Task: estimate the r²SCAN result for PdGe (palladium germanide) [#129].
Answer: unit-cell volume (4 atoms) 62.92 Å³ and volume per atom 15.73 Å³

Task: estimate the r²SCAN result for Cu2ZnGeTe4 [#42].
Answer: unit-cell volume (32 atoms) 870.7 Å³

Q: What does GGA-PBEsol give for bcc Ca?
A: The unit-cell volume is 80.76 Å³ and the number of atoms in the cell is 2.

Task: estimate the PET-OMat-S (machine-learned potential) result for MnP-type CrP [Pnma].
Answer: unit-cell volume (8 atoms) 97.49 Å³ and volume per atom 12.19 Å³

Task: estimate the r²SCAN+rVV10 result for C8H24Cl2S2Sb2Sn [#14].
Answer: unit-cell volume (78 atoms) 885.3 Å³

Task: estimate the GGA-PBEsol result for Pb4Hg2Se5Te [#164].
Answer: unit-cell volume 325.8 Å³ and number of formula units Z 1

Task: estimate the r²SCAN+rVV10 result for BiSc6Te5 [C2/m].
Answer: unit-cell volume (Z = 2) 610.1 Å³ and volume per atom 25.42 Å³

Task: estimate the r²SCAN+U result for α-MnMoO4-type CrVO4 [#12].
Answer: unit-cell volume (Z = 8) 564.5 Å³

Task: estimate the r²SCAN result for La5Rh2 [C2/c].
Answer: unit-cell volume (Z = 4) 853.2 Å³

Q: What does r²SCAN give for Ba3CaO4 (barium calcium oxide) [#38]?
A: The unit-cell volume is 321.1 Å³ and the number of formula units Z is 2.

Task: estimate the PET-OMat-S (machine-learned potential) result for Ta2GaC [R3m].
Answer: unit-cell volume (hexagonal axes, 12 atoms) 173.1 Å³

Q: What does r²SCAN+D4 give for Si6As8Se3 [#157]?
A: The unit-cell volume (17 atoms) is 419.0 Å³ and the volume per atom is 24.65 Å³.

Task: estimate the r²SCAN result for MgGa2TiO6 [R3].
Answer: unit-cell volume (hexagonal axes, Z = 3) 297.7 Å³ and volume per atom 9.923 Å³

Q: What does r²SCAN+rVV10 give for Zn3MnTe4 [P-43m]?
A: The unit-cell volume is 231.1 Å³, the number of atoms in the cell is 8 and the volume per atom is 28.89 Å³.

Task: estimate the GGA-PBEsol result for FeCo2PdN [P4/mmm].
Answer: unit-cell volume (Z = 1) 53.19 Å³

Task: estimate the optB88-vdW result for C12H12O4 [C2/m].
Answer: unit-cell volume 475.6 Å³, number of atoms in the cell 56 and volume per atom 8.493 Å³

Task: estimate the r²SCAN result for intermetallic Zr2Mn3Au [#194].
Answer: unit-cell volume (Z = 2) 211.1 Å³

Task: estimate the r²SCAN+U result for MgMnF5 [P-1].
Answer: unit-cell volume (Z = 2) 173.9 Å³

Q: What does GFN1-xTB (tight binding) give for GaAs (gallium arsenide)?
A: The unit-cell volume (8 atoms) is 192.6 Å³.

Q: What does r²SCAN give for NaAg3Sc4S8 (sodium silver scandium sulfide) [#166]?
A: The unit-cell volume (hexagonal axes, 48 atoms) is 934.1 Å³.

Q: What does PET-OMat-S (machine-learned potential) give for intermetallic Au7Pt [#139]?
A: The unit-cell volume (Z = 2) is 281.3 Å³.

Task: estimate the PET-OMat-S (machine-learned potential) result for intermetallic ZrNb2Pt [#131].
Answer: unit-cell volume (8 atoms) 147.4 Å³ and volume per atom 18.42 Å³

Q: What does SevenNet-l3i5 (machine-learned potential) give for PbGe (lead germanide) [#44]?
A: The unit-cell volume (Z = 8) is 536.3 Å³ and the volume per atom is 33.52 Å³.

Task: estimate the GGA-PBEsol result for HfTi2N3 [P-3m1].
Answer: unit-cell volume (Z = 1) 60.18 Å³